Simulation summary

formula  space group  case  method  remark  result
monoclinic arsenic triselenide  No. 14  interstitial Cu (Cuᵢ)  HSE06  -  trap level Et − Ev (+1/−1) 1.76 eV; trap depth Ec − Et (+1/−1) 0.31 eV
Cu₂Mg₂Sr₃As₄  No. 164  Li substitutional on Mg (LiMg)  HSE06  -  trap level Et − Ev (0/−1) 0.02 eV; trap depth Ec − Et (0/−1) 0.98 eV
calcium metagermanate wollastonite  -  interstitial H (Hᵢ)  DD-RSH-CAM  -  trap level Et − Ev (+1/−1) 5.83 eV; trap depth Ec − Et (+1/−1) 2.09 eV
2H-tungsten disulfide  No. 194  In substitutional on W (InW)  r²SCAN+rVV10 with HSE06 band edges  further charges may be stable  trap level Et − Ev (0/−1) 0.44 eV; trap depth Ec − Et (0/−1) 1.13 eV
AlBa₃F₉  No. 62  interstitial H (Hᵢ)  DD-RSH-CAM  -  trap level Et − Ev (+1/−1) 8.71 eV; trap depth Ec − Et (+1/−1) 4.03 eV
c-indium oxide  -  Zn substitutional on In (ZnIn)  r2SCAN  the host may rearrange around Zn_In(+1)  trap level Et − Ev (+1/0) 0.01 eV
GaY₃S₆  No. 36  Zr substitutional on Y (ZrY), site 4a at 0 0.1 0  HSE06  -  trap level Et − Ev (+1/0) 2.54 eV; trap depth Ec − Et (+1/0) 0.55 eV; trap level Et − Ev (0/−1) 2.60 eV; trap depth Ec − Et (0/−1) 0.50 eV
Sc₂Ni₂O₇  No. 227  N substitutional on O (NO), site 48f at 0.34 0.12 0.12  HSE06  further charges may be stable  trap level Et − Ev (+3/+2) 0.46 eV; trap depth Ec − Et (+3/+2) 1.55 eV
YCN₂F  No. 11  N-on-F antisite defect (NF)  r²SCAN with HSE06 band edges  -  trap level Et − Ev (−1/−2) 2.74 eV; trap depth Ec − Et (−1/−2) 1.82 eV
TlKO₂  No. 166  N substitutional on O (NO)  HSE06  -  trap level Et − Ev (+3/+2) 1.20 eV; trap depth Ec − Et (+3/+2) 0.88 eV; trap level Et − Ev (0/−1) 1.49 eV; trap depth Ec − Et (0/−1) 0.59 eV
LiSr2(CN2)Br3  Fd-3m  O on N's site  DD-RSH-CAM  further charges may be stable  trap level Et − Ev (+1/−1) 4.81 eV; trap depth Ec − Et (+1/−1) 1.90 eV
15R-zinc sulfide  -  S interstitial (Sᵢ)  r²SCAN with HSE06 band edges  -  trap level Et − Ev (+1/0) 0.68 eV; trap depth Ec − Et (+1/0) 2.75 eV; trap level Et − Ev (0/−2) 3.05 eV; trap depth Ec − Et (0/−2) 0.38 eV
LiZn(CO₃)(OH)  No. 31  N substitutional on O (NO), site 2a at 0 0.15 0.2  r²SCAN with HSE06 band edges  further charges may be stable  trap level Et − Ev (0/−1) 2.91 eV; trap depth Ec − Et (0/−1) 3.01 eV
6H-perovskite MgBa₃Sb₂O₉  -  missing Sb atom (VSb)  DD-RSH-CAM  -  trap level Et − Ev (+2/−1) 2.73 eV; trap depth Ec − Et (+2/−1) 3.72 eV; trap level Et − Ev (−1/−2) 3.75 eV; trap depth Ec − Et (−1/−2) 2.70 eV
zinc-blende SiGe  F-43m  vacancy of Ge next to a vacancy of Ge, an ordered alloy  r2SCAN  v_Ge–v_Ge(-1) can rearrange into a lower defect; v_Ge–v_Ge(-2) can rearrange into a lower defect; a lower state of v_Ge–v_Ge(-2) may be missing  trap level Et − Ev (−1/−2) 0.46 eV
perovskite BaZrS3  Pnma  Zr on Ba's site  HSE06  further charges may be stable  trap level Et − Ev (+2/+1) 1.81 eV; trap depth Ec − Et (+2/+1) 0.00 eV; trap level Et − Ev (+1/0) 1.81 eV; trap depth Ec − Et (+1/0) 0.00 eV
AlIn₃P₄  No. 215  Mg substitutional on Al (MgAl)  r²SCAN with HSE06 band edges  -  trap level Et − Ev (0/−1) 0.08 eV; trap depth Ec − Et (0/−1) 1.92 eV
Sr3Ta6Si4O26  P-62m  P on Si's site  r²SCAN with HSE06 band edges  -  trap level Et − Ev (+1/0) 4.70 eV; trap depth Ec − Et (+1/0) 0.01 eV
chalcopyrite copper gallium diselenide  -  Cu-on-Ga antisite defect (CuGa)  HSE06  further charges may be stable  trap level Et − Ev (−1/−2) 0.80 eV; trap depth Ec − Et (−1/−2) 0.62 eV
NaP  P212121  Se on P's site, site 4a at 0.15 0.18 0.12  HSE06  further charges may be stable  trap level Et − Ev (+1/0) 0.76 eV; trap depth Ec − Et (+1/0) 0.79 eV; trap level Et − Ev (0/−1) 1.05 eV; trap depth Ec − Et (0/−1) 0.50 eV; trap level Et − Ev (−1/−3) 1.47 eV; trap depth Ec − Et (−1/−3) 0.08 eV
Mg4Nb2O9  P-3c1  W on Nb's site  DD-RSH-CAM  -  trap level Et − Ev (+1/0) 4.95 eV; trap depth Ec − Et (+1/0) 1.88 eV; trap level Et − Ev (0/−1) 5.59 eV; trap depth Ec − Et (0/−1) 1.24 eV
chalcopyrite silver gallium sulfide  -  Ga-on-Ag antisite defect (GaAg)  HSE06  further charges may be stable  trap level Et − Ev (+2/0) 1.50 eV; trap depth Ec − Et (+2/0) 0.78 eV
YSrF₅  No. 15  Zr substitutional on Y (ZrY)  HSE06  -  trap level Et − Ev (+1/0) 7.10 eV; trap depth Ec − Et (+1/0) 2.38 eV; trap level Et − Ev (0/−1) 9.18 eV; trap depth Ec − Et (0/−1) 0.31 eV
BiCuS2  Pnma  interstitial Bi  HSE06  -  trap level Et − Ev (+3/+1) 0.58 eV; trap depth Ec − Et (+3/+1) 0.72 eV